compound & symmetry & case & theory & result \\
\hline
beta-Ca2SiO4 & P21/c & - & GW (G0W0@r²SCAN) & theoretical band gap 7.85 eV \\
ScGeNbO$_6$ & P4$_2$nm & - & DFT-r2SCAN & vibrational free energy (50 K) 73 meV/atom; vibrational free energy (100 K) 72 meV/atom; vibrational free energy (200 K) 65 meV/atom; vibrational free energy (298 K) 52 meV/atom; vibrational free energy (600 K) -24 meV/atom; vibrational free energy (1000 K) -180 meV/atom \\
SmCoSi$_2$ & Cmcm & - & DFT-r2SCAN & bulk modulus 130 GPa \\
ScSbO3 & R-3 & - & r²SCAN+rVV10 & hole self-trapping energy 0.11 eV; depth of the self-trapped hole's level 0.90 eV \\
Rb$_3$LiPu$_2$O$_6$ & C2/m & - & r²SCAN+U & field gradient Vzz (Li) 0.18 ×10²¹ V/m²; field gradient's asymmetry (Li) 0.72; quadrupole coupling size (Li) 0.174 MHz; highest NQR line (Li) 0.094 MHz \\
HfTeSe4 & C2/m & sheet, 1 layer & r²SCAN+D3(BJ) & cleavage energy 0.32 J/m² \\
Rb2TbNpO6 & Fm-3m & - & DFT-r2SCAN & volume 16.0 Å³ per atom \\
LiRhZnSn & F-43m & - & DFT-r2SCAN & electrons per atom (filled shells, Sn 5p) 3.3; band centre from the Fermi level (filled shells, Sn 5p) -3.47 eV \\
ScPt$_5$ & P-62m & - & DFT-r2SCAN & nearest neighbours (Pt–Pt) 2.77 Å; nearest neighbours (Sc–Pt) 2.83 Å \\
Tl$_3$GeF$_7$ & Cm & - & r²SCAN+rVV10 & nearest neighbours (Ge–F) 1.79 Å; nearest neighbours (Tl–F) 2.36 Å \\
CdInAsS & P3m1 & - & r²SCAN+rVV10 & formation energy -0.55 eV per atom \\
Nb$_2$GaC & R3m & - & DFT-PBEsol & volume 14.1 Å³ per atom \\